DFT results

* Al2Ba3F12 [Pnnm], Ti replacing Al: r²SCAN with HSE06 band edges unpaired-spin count for q = +1 0.00, unpaired-spin count for q = 0 1, unpaired-spin count for q = -1 2, unpaired-spin count for q = -3 2
* hafnium titanate [I4_1/a], F replacing O: r²SCAN with HSE06 band edges (remark: further charges may be stable) emission linewidth at 300 K for hole capture by the 0 charge state 0.64 eV
* CdMgS2 [P-4m2]: r²SCAN bulk elastic modulus 60 GPa
* PbIn2GeTe2 [Cm]: rVV10 atomic volume 36.3 Å3/atom
* NiFe3Zr2 [P6_3/mmc]: r²SCAN total magnetic moment per atom 0.00 μB per atom
* cubic GaN(110) on α-CdP2(100): r²SCAN+rVV10 ideal work of separation (W_sep) 0.728 J m⁻², shortest distance across the interface 2.26 angstrom, interface dipole potential step ΔV 0.535 eV
* TlIBr6 [P-1]: r²SCAN atomic volume 37.6 Å3/atom
* PbSnLa4O10 [P2/m], +3% uniaxial deformation along [010]: LDA conduction-band effective mass 0.34 m₀
* C10H10N4S [P-1]: r²SCAN+rVV10 hole eff. mass (7° from [01−1]) 1.4 m₀, hole eff. mass (12° from [111]) 6.7 m₀, hole eff. mass (12° from [1−10]) 10 m₀
* Cu4Zr2YSi4 [Immm]: r²SCAN imaginary dielectric function ε2 (interband only) at 0.5 eV 38, imaginary dielectric function ε2 (interband only) at 0.75 eV 24, imaginary dielectric function ε2 (interband only) at 1 eV 19, imaginary dielectric function ε2 (interband only) at 1.25 eV 19, imaginary dielectric function ε2 (interband only) at 1.5 eV 21, imaginary dielectric function ε2 (interband only) at 2 eV 22
* calcioaravaipaite (AlPbCa2F9): r²SCAN+rVV10 C24 5.0 GPa, C25 2.5 GPa, C26 8.2 GPa, C34 7.6 GPa, C35 -10.0 GPa, C36 1.9 GPa
* InPdSr [Pnma]: r²SCAN first moment of the normalized strontium partial phonon density of states 106 cm-1, first moment of the normalized palladium partial phonon density of states 90 cm-1, first moment of the normalized indium partial phonon density of states 100 cm-1
* NpOsPN [P4/nmm]: r²SCAN formation energy -1.09 eV atom⁻¹
* K2TiO3 [Cmcm], holes: HSE06 with spin–orbit coupling thermoelectric power (TEP) at 900 K with doping of 1e+18 per cubic centimetre 824 uV/K, thermoelectric power (TEP) at 900 K with doping of 1e+19 per cubic centimetre 626 uV/K, thermoelectric power (TEP) at 900 K with doping of 1e+20 per cubic centimetre 428 uV/K, thermoelectric power (TEP) at 900 K with doping of 1e+21 per cubic centimetre 234 uV/K
* LaAs2P3 [P2_1/m], T/K = 300: r²SCAN lattice thermal conductivity along the a axis 1.5 W/m-K, b-axis lattice thermal conductivity 3.2 W/m-K, lattice thermal conductivity κl in the c direction 3.0 W/m-K
* hexagonal perovskite Ru2DyBa3O9: r²SCAN C11 217 GPa, C12 81.4 GPa, C13 91.7 GPa, C33 229 GPa, C44 43.7 GPa